r²SCAN+rVV10 shifted to the HSE06 gap run on C8H6Br2Cl2CuN4 (space group P21/c, No. 14) finished: refractive index along a* (λ = 589 nm) = 1.77, n_c(589 nm) = 1.96, real part of the refractive index for E ∥ b at 589 nm = 2.05
r²SCAN+rVV10 shifted to the HSE06 gap run on ordered CdTe0.8Se0.2 (space group P3m1, No. 156) finished: real part of the refractive index at 589 nm with the electric field perpendicular to c = 2.89, n_c(589 nm) = 2.88
r²SCAN+rVV10 shifted to the HSE06 gap run on NaInSnSe4 (space group I-4, No. 82) finished: real part of the refractive index at 589 nm with the electric field perpendicular to c = 2.64, n_c(589 nm) = 2.46
r²SCAN+U+rVV10 shifted to the HSE06 gap run on HgMnCl4 (space group R-3m, No. 166) finished: real part of the refractive index at 589 nm with the electric field perpendicular to c = 1.99, n_c(589 nm) = 1.95
r²SCAN+rVV10 shifted to the HSE06 gap run on (NH4)2Mg3(SO4)3(OH)2·2H2O (space group Cmc21, No. 36) finished: n (E ∥ a, λ = 589 nm) = 1.58, real part of the refractive index for E ∥ b at 589 nm = 1.57, n_c(589 nm) = 1.57
r²SCAN+U shifted to the HSE06 gap run on Fe3O2F4 (space group C2, No. 5) finished: index of refraction at 589 nm for light polarized 23° from the c-axis = 1.79, real part of the refractive index at 589 nm with the electric field 47° off the a axis = 1.99, real part of the refractive index for E ∥ b at 589 nm = 2.15
r²SCAN+rVV10 shifted to the HSE06 gap run on K4SrCl6 (space group R-3c) finished: real part of the refractive index at 589 nm with the electric field perpendicular to c = 1.60, n_c(589 nm) = 1.61
r²SCAN shifted to the HSE06 gap run on PuPoO4 (space group I41/amd, No. 141) finished: real part of the refractive index at 589 nm with the electric field perpendicular to c = 2.53, n_c(589 nm) = 2.51